Simulation summary

Q: What does TM give for InGa in Fd-3m?
A: The volume is 21.3 Å³ per atom.

Q: What does r2SCAN give for La2ZnGa in P4/mmm?
A: The volume is 26.7 Å³ per atom.

Task: estimate the r²SCAN+rVV10 result for Os2TiGe in Fm-3m.
Answer: volume 14.0 Å³ per atom

Task: estimate the HSE06 result for Zr5ScC3 in Cm.
Answer: volume 17.2 Å³ per atom

Task: estimate the PET-OMAD-S (machine-learned potential) result for Ga4PAs2Sb in R3m.
Answer: volume 23.4 Å³ per atom

Q: What does r2SCAN give for TlAsO4 in Cmcm?
A: The volume is 14.1 Å³ per atom.

Q: What does r2SCAN give for Sr2Ti3O8 in C2/m?
A: The volume is 13.3 Å³ per atom.

Task: estimate the r²SCAN+rVV10 result for Rb3USe4 in P2/c.
Answer: volume 34.7 Å³ per atom